Computed values

Hf2Pd9Ag (space group P4/mmm) | DFT (r2SCAN) | volume-specific absorption cross-section σ_abs/V of a small sphere in H₂O (400–700 nm) 9.8 μm²/μm³ | volume-specific absorption cross-section σ_abs/V of a small sphere in H₂O (700–1350 nm) 5.4 μm²/μm³
Na2ScH5 (space group P4/mmm) | hybrid DFT (HSE06) | effective mass of electrons 0.80 m0